First-principles data

We ran r2SCAN+rVV10 on cubic GeTe(100)/cubic SrS(100) and found that its work of separation is 0.591 J/m², its shortest distance across is 3.09 Å and its interface dipole is 1.14 eV.
When ordered Mg$_{0.5}$Hg$_{0.5}$SnP$_{2}$ (#82) (temperature: 300, mass of: Hg, mass: 24.3) is calculated with Boltzmann equation in r2SCAN+rVV10, with Hg's mass set to 24.3, the mean lattice thermal conductivity at 300 K by the Boltzmann equation in r2SCAN, with one element's mass changed is 11.17 W/(m K), the lattice thermal conductivity in its best direction at 300 K by the Boltzmann equation in r2SCAN, with one element's mass changed is 11.33 W/(m K), the lattice thermal conductivity in its worst direction at 300 K by the Boltzmann equation in r2SCAN, with one element's mass changed is 11.10 W/(m K), the ratio of the best direction's lattice thermal conductivity to the worst's at 300 K by the Boltzmann equation in r2SCAN, with one element's mass changed is 1.02, the mean lattice thermal conductivity with one isotope of each element at 300 K by the Boltzmann equation in r2SCAN, with one element's mass changed is 11.55 W/(m K) and the mean width of the phonons, as a share of their frequency, at 300 K by the Boltzmann equation in r2SCAN, with one element's mass changed is 1.51 %.